Simulation summary

HfMoN2 (P-6m2) by r2SCAN -> unit-cell volume 42.99 Å³, number of atoms in the cell 4